Computed values

Crystal	Space group	Case	Method	Median free path ℓ of the phonons that carry heat [nm]	Median group speed of heat-conducting phonon modes [km s⁻¹]	κ-weighted median phonon relaxation time [ps]
berthierite (FeSb2S4)	Pnma	at 300 K	DFT (r2SCAN)	16	1.8	9.9
AlGaCuO4	P4122	at a temperature of 600 K	DFT (r2SCAN)	48	4.3	9.4
TiZrCa2O6	P21/c	at a temperature of 300 K	DFT (r2SCAN)	16	3.7	4.0
AgMgC2O6	P-1	at a temperature of 600 K	DFT (r2SCAN)	9.7	2.9	2.8
Pt4Ti3Sb4	I-42m	at a temperature of 300 K	DFT (r2SCAN)	140	2.2	55
CuSr2O2Br2	I4/mmm	at a temperature of 300 K	r2SCAN+rVV10	13	2.3	6.1
Al5As3Se3	Pmm2	at 300 K	DFT (r2SCAN)	110	2.3	46
langasite-type NbGa3Ba3Si2O14	-	at a temperature of 600 K	DFT (r2SCAN)	15	2.6	5.7